Calculated properties

Compound & Symmetry & Theory & 450 nm reflectance [%] & 550 nm reflectance [%] & 633 nm reflectance [%] & 650 nm reflectance [%] \\
\hline
B$_6$Th & Pm-3m & r2SCAN & 29 & 27 & 39 & 41 \\
Ge$_2$NdPt$_2$ & I4/mmm & r2SCAN & 39 & 44 & 48 & 50 \\
AuSi$_3$SrY & Fmmm & r2SCAN & 43 & 48 & 45 & 45 \\
Au$_3$Bi$_3$Sn$_2$ & Cmcm & r2SCAN+rVV10 & 72 & 72 & 73 & 74 \\
Ba$_2$Ga$_6$PtRu & R-3m & r2SCAN & 50 & 49 & 51 & 51 \\
NiRh4ZnGa2 & P4/mmm & r2SCAN & 54 & 57 & 59 & 58 \\
AuGa$_6$Y & P4/mmm & r2SCAN & 64 & 61 & 63 & 63 \\
Rh6B2P & C2/m & r2SCAN & 44 & 55 & 60 & 61 \\
PdSnY$_2$ & Amm2 & r2SCAN & 40 & 53 & 51 & 51 \\
CoRhTi$_4$ & P4/mmm & r2SCAN & 53 & 60 & 60 & 59 \\
AlCr$_6$Ge & Pm-3 & r2SCAN & 53 & 52 & 54 & 53 \\
AgSr & Pnma & r2SCAN & 61 & 60 & 66 & 66 \\
Ag$_3$Al$_4$Ca$_2$Ga & P-4m2 & r2SCAN & 51 & 61 & 58 & 58 \\
Hf6RuGa2 & P-62m & r2SCAN & 50 & 47 & 48 & 50 \\
Au$_4$NiSc$_5$ & P4/mmm & r2SCAN & 30 & 30 & 44 & 46 \\
LaAuAsO & P4/nmm & r2SCAN & 40 & 28 & 20 & 19 \\
PtCu6Au & P4/mmm & r2SCAN & 58 & 64 & 69 & 70 \\
BaNbS$_3$ & Pm-3m & r2SCAN & 46 & 34 & 24 & 24 \\
As$_4$Pd$_6$Y & P-6m2 & r2SCAN & 42 & 43 & 50 & 52 \\
Y2FeZnC & P4/mmm & r2SCAN & 53 & 52 & 47 & 45 \\
Ag$_2$Sn$_2$Y & P4/nmm & r2SCAN & 55 & 62 & 59 & 58 \\
BaCaRh2In4 & Amm2 & r2SCAN & 46 & 48 & 52 & 54 \\
Ga$_4$Pt$_{13}$Y$_6$ & Im-3m & r2SCAN & 44 & 45 & 51 & 53 \\
Nb$_4$NiRh$_4$ & I4/mmm & r2SCAN & 62 & 61 & 60 & 60 \\